{"compound": "hexagonal Y4MnOSe6", "space_group": "P63mc, No. 186", "method": "r²SCAN", "remark": "without LO-TO splitting", "top zone-centre optical mode [cm-1]": 398}
{"compound": "tetragonal MgInGaTe4", "space_group": "I-4, No. 82", "method": "GGA-PBEsol", "lowest optical-branch frequency at the BZ center (negative for an imaginary mode) [cm-1]": 50.64}
{"compound": "ZrW2O8", "space_group": "P213", "system": "O vacancy, site 4a at 0.48 0.48 0.48", "method": "r2SCAN with HSE06 band edges", "remark": "further charges may be stable", "ZPL (h⁺ capture at q = +1) [eV]": 3.32, "E_rel (h⁺ capture at q = +1) [eV]": 1.18, "mean phonon energy of the q → q + 1 hole-capture transition with q = +1 [meV]": 99, "lower bound on the HR factor for hole capture at charge +1": 11.9, "ΔEb (classical, nonradiative hole capture, q = +1) [eV]": 0.97, "PL peak position for radiative hole capture by the +1 charge state [eV]": 2.14}
{"compound": "cubic Sc2NiRh", "space_group": "Fm-3m, No. 225", "method": "r²SCAN", "compression modulus [GPa]": 132}
{"compound": "MoS0.75Se1.25", "space_group": "P63/mmc, No. 194", "system": "random substitutional alloy", "method": "r2SCAN+rVV10", "ΔH_mix [meV/atom]": 1.9, "alloy interaction parameter [eV per shared site]": 0.012, "crystal density [g/cm3]": 6.13, "excess volume relative to Vegard's law [%]": 0.6}
{"compound": "monoclinic Y2AgP2O", "space_group": "C2/m, No. 12", "system": "hole transport", "method": "HSE06 with spin–orbit coupling", "absolute Seebeck coefficient S(T = 900 K) at doping level N = 1e+18 cm⁻³ [uV/K]": 9, "absolute Seebeck coefficient S(T = 900 K) at doping level N = 1e+19 cm⁻³ [uV/K]": 127, "absolute Seebeck coefficient S(T = 900 K) at doping level N = 1e+20 cm⁻³ [uV/K]": 234, "absolute Seebeck coefficient S(T = 900 K) at doping level N = 1e+21 cm⁻³ [uV/K]": 87}
{"compound": "Sr3Ga3Ge2SbO14", "space_group": "P321", "system": "121Sb Mössbauer spectrum", "method": "r²SCAN", "chemical isomer shift of antimony with respect to InSb [mm/s]": 8.26, "e²qQ for Sb [mm/s]": 1.92, "electric field gradient Vzz at Sb [×10²¹ V/m²]": -4.39, "EFG asymmetry parameter η at the Sb site": 0.00}
{"compound": "orthorhombic HfNb2C2", "space_group": "Immm, No. 71", "method": "the Boltzmann equation for a metal (on r2SCAN's electron-phonon coupling, with PBEsol's spin-orbit correction)", "r2SCAN electron mean free path at 300 K, including any spin-orbit correction [nm]": 10.3, "ρph(300 K) from r2SCAN with any SOC correction [μΩ·cm]": 18.21, "r2SCAN square-wire resistivity ρ (w = 8 nm, T = 300 K, any SOC correction included) [μΩ·cm]": 21.2, "electron Drude lifetime τD at T = 300 K from r2SCAN, with spin–orbit correction if any [fs]": 16.4, "maximum-to-minimum directional resistivity ratio": 4.45, "phonon-limited electrical resistivity at 300 K in the lowest-resistivity direction [μΩ·cm]": 12.03}
{"compound": "monoclinic IrCu2Al", "space_group": "P2/m, No. 10", "method": "r²SCAN", "cell volume per atom [Å³/atom]": 12.8}
{"compound": "CoNi4Cu", "space_group": "P4/mmm", "system": "(101) surface, 9.6 Å film", "method": "GGA-PBEsol", "γ_surf [J/m^2]": 2.56}
{"compound": "monoclinic Ca4H6BrCl", "space_group": "C2/m, No. 12", "method": "DFT-LDA", "hole conductivity effective mass (directional harmonic mean) [m₀]": 0.197}
{"compound": "monoclinic La5Re2O12", "space_group": "C2/m, No. 12", "method": "r²SCAN", "effective hole mass along a direction 3° from the a axis [m₀]": 2.7, "hole eff. mass (b direction) [m₀]": 10, "m* of holes at 3° from the normal to (001) [m₀]": 32}
{"compound": "monoclinic Ra2LaMoO6", "space_group": "C2/m, No. 12", "method": "r2SCAN+U", "cell volume per atom [Å³/atom]": 16.5}
{"compound": "corundum aluminum oxide", "system": "Ge diffusing interstitially, neutral charge state", "method": "r²SCAN", "remark": "this method missed its lab check", "ΔEm for migration in the (0 0 1) plane [eV]": 1.99}
{"compound": "RbLiUTe3", "space_group": "Cmcm", "method": "r2SCAN+rVV10", "average Rb Bader charge [e]": 0.80, "average Li Bader charge [e]": 0.86, "average U Bader charge [e]": 1.79, "average Te Bader charge [e]": -1.15}
{"compound": "rhombohedral CoCrO3", "space_group": "R-3, No. 148", "method": "r2SCAN+U", "elastic stiffness C15 [GPa]": 10.7}
{"compound": "monoclinic Ca3CoMnO6", "space_group": "C2/c, No. 15", "method": "r2SCAN+U shifted to the HSE06 gap", "static refractive index n(0)": 2.08, "optical dielectric constant": 4.34, "refractive index at a wavelength of 589 nm": 2.15, "Δn(λ → ∞)": 0.080, "birefringence (λ = 589 nm)": 0.093, "Abbe no.": 21}
{"compound": "MnTa2O6", "space_group": "P42/mnm", "system": "at 300 K", "method": "r2SCAN+U", "100 × F_cubic/F_harmonic at classical thermal displacements": 14, "percent 4-phonon contribution to τ⁻¹ of heat-carrying phonons": 14, "wave-like tunneling share of κL in percent": 10}
{"compound": "tetragonal Sr4PtTi3O12", "space_group": "P4/m, No. 83", "method": "r²SCAN", "conduction-band density-of-states effective mass [m₀]": 1.3, "effective conduction band density of states (300 K) [cm⁻³]": 3.6e+19, "gap to the next-higher conduction band [eV]": 0.27, "hole effective mass mp* [m₀]": 3.1, "valence-band density-of-states effective mass [m₀]": 5.6, "Nv at 300 K [cm⁻³]": 3.3e+20}
{"compound": "SrLaB12", "space_group": "Fm-3m", "method": "r²SCAN", "cell volume per atom [Å³/atom]": 10.3}
{"compound": "rhombohedral BaNi2Rh", "space_group": "R-3m, No. 166", "method": "r²SCAN", "largest on-site spin moment (sphere-integrated) [Bohr magnetons]": 0.30}
{"compound": "monoclinic yttrium(III) selenide", "space_group": "C2/m, No. 12", "method": "r2SCAN with spin–orbit coupling", "S_undoped(900 K) with DOS scattering [uV/K]": -294}
{"compound": "cubic Pd3In7", "space_group": "Im-3m, No. 229", "method": "r²SCAN", "cell volume per atom [Å³/atom]": 21.4}
{"compound": "(101)-oriented triclinic C3H8Cl5N2NaO2Os surface", "space_group": "P-1, No. 2", "system": "outermost layer H, subsurface O", "method": "r2SCAN+rVV10", "theoretical band gap energy at the crystal face [eV]": 0.63}
{"compound": "triclinic C16H20CaO12P2", "space_group": "P-1, No. 2", "method": "r2SCAN+rVV10 shifted to the HSE06 gap", "refractive index at 589 nm in a direction 51° from the a axis": 1.53, "principal refractive index at 589 nm (29° from b)": 1.81, "refractive index at 589 nm in a direction 41° from the a axis": 1.86}
{"compound": "(001)-oriented monoclinic SrLa2RhO6 surface", "space_group": "P21/c, No. 14", "system": "outermost layer O, subsurface 2 La, from the bulk band edges", "method": "HSE", "surface electron affinity (EA) [eV]": 2.49}
{"compound": "bismuthinite (bismuth(III) sulfide)", "space_group": "Pnma, No. 62", "system": "r2SCAN+rVV10 optimized structure", "method": "DD-r2SCANH with spin-orbit coupling", "theoretical minimum direct energy gap [eV]": 1.51, "experiment": "Bi2S3 (Pnma): smallest direct gap = 1.7 eV (electrodeposited film)"}
{"compound": "SrBi2TiO6", "space_group": "R3", "method": "r²SCAN", "remark": "elastically unstable", "crystal density [g/cm3]": 7.23}
{"compound": "tetragonal MnRuPdSn", "space_group": "I-4m2, No. 119", "method": "r²SCAN", "shortest Mn–Pd bond length [Å]": 2.73, "shortest Mn–Ru bond length [Å]": 2.73, "shortest Ru–Sn bond length [Å]": 2.73}
{"compound": "monoclinic MgGa2F6", "space_group": "C2/c, No. 15", "method": "r²SCAN", "elastic stiffness C44 [GPa]": 21.5, "elastic stiffness C55 [GPa]": 29.8, "elastic stiffness C66 [GPa]": 21.9, "elastic stiffness C15 [GPa]": 11.5, "elastic stiffness C25 [GPa]": 8.6, "elastic stiffness C35 [GPa]": 11.8}
{"compound": "monoclinic Sr2ZnCdO2Se2", "space_group": "Cm, No. 8", "method": "r²SCAN", "lowest optical-branch frequency at the BZ center (negative for an imaginary mode) [cm-1]": 44.29, "average high-frequency dielectric constant": 4.662, "static refractive index n(0) averaged over directions": 2.159}
{"compound": "trigonal Ba3SnGe2O8", "space_group": "P-3m1, No. 164", "method": "r²SCAN", "hull distance [meV/atom]": 122, "cohesive energy [eV atom⁻¹]": 5.18, "crystal density [g/cm3]": 5.69, "DFT+SOC formation energy [eV atom⁻¹]": -2.335}